DFT results

* hexagonal Hf3Al3C5 (0001)/cubic LaCd (100): r2SCAN+rVV10 work of separation 2.32 J/m², shortest distance across 2.61 Å, contact potential -0.209 eV
* tetragonal YTa2Ga4 (I4/mmm, #139): DFT-r2SCAN mean interband ε2 from 800 to 2500 nm 28
* tetragonal NbCoPtSi2 (I-4m2, #119): TM formation energy -0.60 eV per atom
* cubic PdCu3 (100)/monoclinic YNbO4 (010): r2SCAN+rVV10 (remark: this method failed a lab check: work of separation) work of separation 0.96 J/m²